Computed values

Crystal & Symmetry & Method & Remark & Result \\
\hline
cubic Ag2O & Pn-3m & DFT (r2SCAN) & - & conventional cell volume 107.4 Å³; number of formula units Z 2; volume per atom 17.90 Å³ \\
Y2W2O7 & I41/a & r2SCAN+U & - & conventional cell volume (44 atoms) 549.1 Å³ \\
RuMgSe$_2$ & P$\bar{3}$m1, trigonal & r2SCAN+rVV10 & - & conventional cell volume (4 atoms) 73.00 Å³ \\
Ir$_4$Fe$_3$Si & I4/mmm, tetragonal & hybrid DFT (HSE06) & - & conventional cell volume 213.8 Å³; number of formula units Z 2 \\
NASICON NaMo$_2$P$_3$O$_{12}$ & - & r2SCAN+rVV10 & - & conventional cell volume (hexagonal axes, 108 atoms) 1427 Å³ \\
W$_3$Nb$_5$ & P4/mmm, tetragonal & DFT (r2SCAN) & - & conventional cell volume (Z = 1) 136.9 Å³; volume per atom 17.11 Å³ \\
ordered Hg$_{0.75}$Zn$_{0.25}$Se & I$\bar{4}$2m, tetragonal & HSEsol & - & conventional cell volume (16 atoms) 427.2 Å³ \\
cubic Laves phase Cr$_2$Zr & - & hybrid DFT (HSE06) & - & conventional cell volume (24 atoms) 433.7 Å³ \\
ordered BaSe$_{0.6}$S$_{0.2}$Te$_{0.2}$ & Imm2, orthorhombic & MACE-MPA-0 (machine-learned potential) & - & conventional cell volume 756.1 Å³; number of atoms in the cell 20 \\
FeCa$_2$O$_2$F$_2$ & I4/mmm, tetragonal & DFT (r2SCAN) & - & conventional cell volume 178.8 Å³; number of atoms in the cell 14 \\
LN-type SnZnO$_3$ & - & SevenNet-l3i5 (machine-learned potential) & - & conventional cell volume (hexagonal axes, Z = 6) 352.4 Å³; volume per atom 11.75 Å³ \\
WAl$_2$O$_6$ & P321, trigonal & r2SCAN+U & - & conventional cell volume (Z = 3) 257.9 Å³; volume per atom 9.550 Å³ \\
RbIF8 & I4mm & DFT (r2SCAN) & - & conventional cell volume 312.0 Å³; number of formula units Z 2 \\
ScLiS$_2$ & P3m1, trigonal & SevenNet-0+D3(BJ) (machine-learned potential) & - & conventional cell volume 245.2 Å³; number of atoms in the cell 12; volume per atom 20.43 Å³ \\
Fe3Ir4Ga & P42/mmc & DFT (r2SCAN) & - & conventional cell volume 864.6 Å³; number of atoms in the cell 64 \\
V$_2$N & P$\bar{3}$m1, trigonal & DFT (LDA) & - & conventional cell volume (3 atoms) 30.33 Å³ \\
LuTe2 & P-3m1 & rev-vdW-DF2 & - & conventional cell volume (Z = 1) 96.60 Å³; volume per atom 32.20 Å³ \\
Hg$_4$MgSSe$_4$ & R3m, rhombohedral & PET-OMAD-S (machine-learned potential) & - & conventional cell volume (hexagonal axes) 826.5 Å³; number of formula units Z 3 \\
AlIn$_2$Sb$_3$ & P3m1, trigonal & PBE+D4 & - & conventional cell volume (Z = 1) 197.3 Å³ \\
Al$_2$Nb$_5$Sb & I4/mcm, tetragonal & DFT (r2SCAN) & - & conventional cell volume (32 atoms) 572.5 Å³; volume per atom 17.89 Å³ \\
CdScBi & P4/nmm & DFT (LDA) & - & conventional cell volume 146.7 Å³; number of atoms in the cell 6; volume per atom 24.45 Å³ \\
NiAs-type ScTe & P6$_3$/mmc, hexagonal & DFT (PBE) & - & conventional cell volume (Z = 2) 103.0 Å³ \\
YInGa2O6 & P-3m1 & MACE-MPA-0 (machine-learned potential) & - & conventional cell volume 123.9 Å³; number of formula units Z 1 \\
Mg2ZnSi3N6 & Cm & PET-OMat-S+D3(BJ) (machine-learned potential) & - & conventional cell volume 255.9 Å³; number of formula units Z 2 \\
Ta$_4$CeB$_5$ & Cmcm, orthorhombic & DFT (PBE) & - & conventional cell volume 515.6 Å³; number of formula units Z 4 \\
FeAgAsCl & R3m, rhombohedral & DFT (PBEsol) & not the ground state & conventional cell volume (hexagonal axes) 201.2 Å³; number of atoms in the cell 12; volume per atom 16.76 Å³ \\
Pt$_8$Fe$_2$Cr & C2/m, monoclinic & DFT (r2SCAN) & - & conventional cell volume 324.1 Å³; number of atoms in the cell 22; volume per atom 14.73 Å³ \\
KSr2GdTe4 & I4/mmm & r2SCAN+rVV10 & - & conventional cell volume (Z = 2) 572.6 Å³ \\
PbSi$_3$Ge$_4$ & R3m, rhombohedral & PET-MAD-S 1.6 (machine-learned potential) & - & conventional cell volume (hexagonal axes) 570.2 Å³; number of atoms in the cell 24 \\
CsNa3I4 & Cmmm & r2SCAN+rVV10 & - & conventional cell volume 621.6 Å³; number of atoms in the cell 16 \\
GaHgSi$_5$As$_3$ & P1, triclinic & r2SCAN+rVV10 & - & conventional cell volume (Z = 1) 219.1 Å³; volume per atom 21.91 Å³ \\
Ti$_3$ScCN$_3$ & Pm$\bar{3}$m, cubic & DFT (r2SCAN) & - & conventional cell volume (Z = 1) 80.32 Å³ \\